{"formula": "Cr₃AlZn₂Se₈", "sg": "R3̄m, no. 166", "xc": "DFT-r2SCAN", "occupied Se 4p band center relative to the valence band maximum [eV]": -2.77}